First-principles data

According to MEAM (force field), orthorhombic Fe$_{3}$Ni$_{2}$ (space group Immm) (remark: doubtful: it relaxed to a cell whose proportions differ from the given one's by over 8%) has a volume of the unit cell of 115.5 Å³ and a number of formula units Z of 2.